Computed values

compound & space group & method & result \\
\hline
Au$_{2}$Ga$_{2}$MgY & P$\bar{3}$m1 & r²SCAN & mean Bader charge (Y) 1.78 e; mean Bader charge (Mg) 1.62 e; mean Bader charge (Au) -1.64 e; mean Bader charge (Ga) -0.06 e \\
In$_{2}$NbTi$_{3}$ & P$\bar{3}$m1 & r²SCAN & mean Bader charge (Ti) 0.99 e; mean Bader charge (Nb) -0.59 e; mean Bader charge (In) -1.19 e \\
barium pyrovanadate & C2/m & r²SCAN & mean Bader charge (Ba) 1.68 e; mean Bader charge (V) 2.26 e; mean Bader charge (O) -1.12 e \\
BaMgZn & C2/m & r²SCAN & mean Bader charge (Ba) 1.04 e; mean Bader charge (Mg) 0.31 e; mean Bader charge (Zn) -1.35 e \\
Ag$_{6}$CaF$_{8}$ & R$\bar{3}$ & r²SCAN & mean Bader charge (Ag) 0.72 e; mean Bader charge (Ca) 1.70 e; mean Bader charge (F) -0.75 e \\
Br$_{6}$LiMo & C2/m & r²SCAN+U+rVV10 & mean Bader charge (Li) 0.91 e; mean Bader charge (Mo) 1.80 e; mean Bader charge (Br) -0.45 e \\
Br$_{8}$Co$_{2}$RbTl & P$\bar{1}$ & r²SCAN+U+rVV10 & mean Bader charge (Rb) 0.88 e; mean Bader charge (Tl) 0.74 e; mean Bader charge (Co) 1.16 e; mean Bader charge (Br) -0.49 e \\
Hf4NbPd3 & P4/mmm & r²SCAN & mean Bader charge (Hf) 1.30 e; mean Bader charge (Nb) -0.56 e; mean Bader charge (Pd) -1.54 e \\
HfPd5Cu2 & I4/mmm & r²SCAN & mean Bader charge (Hf) 1.87 e; mean Bader charge (Pd) -0.46 e; mean Bader charge (Cu) 0.21 e \\
HoRh$_{2}$Si$_{2}$ & I4/mmm & r²SCAN & mean Bader charge (Ho) 1.69 e; mean Bader charge (Rh) -1.08 e; mean Bader charge (Si) 0.24 e \\
Ag$_{2}$BiO$_{3}$ & Pnn2 & r²SCAN & mean Bader charge (Ag) 0.56 e; mean Bader charge (Bi) 2.25 e; mean Bader charge (O) -1.12 e \\
silver indium tungstate & P2/c & r²SCAN & mean Bader charge (Ag) 0.83 e; mean Bader charge (In) 2.05 e; mean Bader charge (W) 3.08 e; mean Bader charge (O) -1.13 e \\
La4In5 & P63/mcm & r²SCAN & mean Bader charge (La) 1.14 e; mean Bader charge (In) -0.91 e \\
ordered Sr$_{0.625}$Ca$_{0.375}$ & P4/mmm & r²SCAN & mean Bader charge (Sr) 0.55 e; mean Bader charge (Ca) -0.92 e \\
AlMg$_{6}$S$_{8}$ & Fm$\bar{3}$m & r²SCAN & mean Bader charge (Mg) 1.71 e; mean Bader charge (Al) 2.36 e; mean Bader charge (S) -1.58 e \\
Br$_{7}$Cs$_{3}$Sb & P4/mbm & r²SCAN+rVV10 & mean Bader charge (Cs) 0.86 e; mean Bader charge (Sb) 1.59 e; mean Bader charge (Br) -0.60 e \\
Ag$_{2}$Br$_{6}$Cs$_{2}$Pd & C2/m & r²SCAN+rVV10 & mean Bader charge (Cs) 0.85 e; mean Bader charge (Ag) 0.45 e; mean Bader charge (Pd) 0.40 e; mean Bader charge (Br) -0.50 e \\
As$_{2}$O$_{9}$Pb$_{2}$V & P2$_{1}$/c & r²SCAN+U & mean Bader charge (Pb) 1.53 e; mean Bader charge (V) 2.22 e; mean Bader charge (As) 2.81 e; mean Bader charge (O) -1.21 e \\
C$_{16}$H$_{17}$NO$_{3}$S$_{2}$ & P$\bar{1}$ & r²SCAN+rVV10 & mean Bader charge (C) 0.23 e; mean Bader charge (H) 0.06 e; mean Bader charge (O) -1.19 e; mean Bader charge (N) -1.25 e; mean Bader charge (S) 0.05 e \\
O$_{9}$ScSe$_{3}$ & Cc & r²SCAN & mean Bader charge (Sc) 2.21 e; mean Bader charge (Se) 2.51 e; mean Bader charge (O) -1.08 e \\
CuGaY$_{4}$Zn$_{2}$ & R$\bar{3}$m & r²SCAN & mean Bader charge (Y) 1.50 e; mean Bader charge (Cu) -1.61 e; mean Bader charge (Zn) -1.37 e; mean Bader charge (Ga) -1.67 e \\
NiRhTe$_{4}$ & P2/m & r²SCAN+rVV10 & mean Bader charge (Ni) 0.07 e; mean Bader charge (Rh) -0.21 e; mean Bader charge (Te) 0.04 e \\
HgO$_{6}$PbTi$_{2}$ & C2/c & r²SCAN & mean Bader charge (Pb) 1.48 e; mean Bader charge (Hg) 1.03 e; mean Bader charge (Ti) 2.26 e; mean Bader charge (O) -1.17 e \\
BaGaRh$_{2}$Sn & I4mm & r²SCAN & mean Bader charge (Ba) 1.28 e; mean Bader charge (Rh) -0.73 e; mean Bader charge (Ga) 0.11 e; mean Bader charge (Sn) 0.07 e \\